r2SCAN run on InAlAs2 (space group R3m) finished: B0 = 66 GPa
r2SCAN run on LaMgZnIn (space group F-43m) finished: computed band-gap energy = 0.0 eV
r2SCAN's bands fitted to HSE06's (with spin-orbit coupling) run on Lu2Mo4O15 (space group P21/c) finished: Eg of the adopted band structure in HSE06 with spin-orbit interaction = 4.92 eV
r2SCAN + spin-orbit coupling run on Ti2VIn (space group P4/mmm) finished: Ti orbital magnetic moment (spin quantization axis along c) = -0.005 μB, V orbital magnetic moment (spin quantization axis along c) = -0.016 μB, V orbital moment for magnetization along the a axis = -0.019 μB
r2SCAN run on HfZr6N7 (space group C2/m), neutral zirconium monovacancy (V_Zr) (site 1 of 3), 28-site supercell finished: average displacement of first-nearest-neighbor atoms away from the defect site = 0.102 Å, largest atomic shift in the host crystal = 0.140 Å
r2SCAN run on TaSeO5 (space group P1) finished: second-order elastic constant C45 = 10.7 GPa, second-order elastic constant C46 = -5.0 GPa, second-order elastic constant C56 = -6.6 GPa
r2SCAN run on CaBe2As2 (space group P-3m1) finished: root-mean-square displacement of calcium along the c axis at 298 K = 0.089 Å, Ca RMS displacement ⊥ c at 298 K = 0.085 Å, root-mean-square displacement of beryllium along the c axis at 298 K = 0.098 Å, Be RMS displacement ⊥ c at 298 K = 0.097 Å, root-mean-square displacement of arsenic along the c axis at 298 K = 0.076 Å, As RMS displacement ⊥ c at 298 K = 0.075 Å
PBEsol on HSE06 bands + spin-orbit coupling run on chalcopyrite CuAlSe2 (space group I-42d), holes finished: phonon cutoff energy = 48 meV
r2SCAN run on SrAgAl2 (space group Cmcm) finished: average volume per atom = 24 Å³/atom
r2SCAN+SOC run on RePd5 (space group Cmmm), biaxial ε∥ = -1.2%, (001) plane finished: electronic DOS in a window of about ±0.2 eV centered on the Fermi energy = 0.869 states/eV per atom, strain energy = 3.948 meV atom⁻¹, mean in-plane stress σ∥ (positive = tensile) = -3.584 GPa
r2SCAN with HSE06 band edges run on Na2Te2O5 (space group C2/c), chlorine substitutional on oxygen (Cl_O), Wyckoff position 8f (0.15, 0.5, 0.25), at the chemical potential limit most favorable to the defect finished: formation energy at the VBM for charge state +1 = -0.33 eV, formation energy at the VBM for charge state -1 = 5.56 eV
PBEsol + spin-orbit coupling run on ThCu2 (space group P6/mmm) finished: SC gap = 0.10 meV, London magnetic penetration depth = 55 nm, coherence length in the superconducting state = 590 nm, electronic specific heat coefficient γ including electron-phonon enhancement = 7.7 mJ/(K² mol of formula units), N_↑(EF) + N_↓(EF) = 0.72 per eV per atom, free-carrier plasma frequency = 4.4 eV
r2SCAN+rVV10 run on RbAgBaBr4 (space group P21/m) finished: nearest-neighbour Ag–Br distance = 2.59 Å, nearest-neighbour Ba–Br distance = 3.24 Å, nearest-neighbour Rb–Br distance = 3.35 Å
HSE06+D3 run on PbBi7O8Cl8 (space group P4mm) finished: total magnetic moment per atom = 0.0 μ_B/atom
r2SCAN run on CaAg2Ge (space group P4/nmm) finished: electric field gradient Vzz at Ge = 2.79 ×10²¹ V/m², asymmetry parameter of the electric field gradient at Ge = 0.00, Ge quadrupolar coupling magnitude = 13.2 MHz, highest-frequency Ge NQR line = 2.20 MHz
r2SCAN+U run on Na3Ni2ScO6 (space group C2/m) finished: average net Bader charge per Na atom = 0.86 e, average net Bader charge per Ni atom = 1.41 e, average net Bader charge per Sc atom = 2.06 e, average net Bader charge per O atom = -1.24 e